First-principles data

We ran r²SCAN on β-Al₂Ca₃N₄ and found that its magnetization M is 0.00 μB/atom.
We ran r2SCAN+U on hollandite-type MnO₂ and found that its energy gain of noncollinear order over the lowest collinear state is 0.0 meV per magnetic atom, its noncollinear stabilization energy with the crystal structure held fixed is 0.0 meV per magnetic atom, its E(lowest coplanar or collinear) − E(noncoplanar) is 0.0 meV per magnetic atom, its energy lowering from the trial's own spin structure to the most stable one found, whether collinear or non-collinear is 0.0 meV per magnetic atom, its net moment per magnetic atom from an unconstrained noncollinear calculation is 0.00 Bohr magnetons and its magnetisation with non-collinear order allowed is 0.00 T.
We ran r²SCAN on Ti2MoCN2 (space group I4mm) and found that its c-axis resistivity scaling figure of merit (ρ_0λ) is 36.16 10⁻¹⁶ Ω m².
When a freestanding sheet of monoclinic Bi₂Sb₂Se₃Te₃ (space group C2/m, monoclinic) (2 ML) is calculated with HSE06@PBE, the surface electron affinity is 4.49 eV.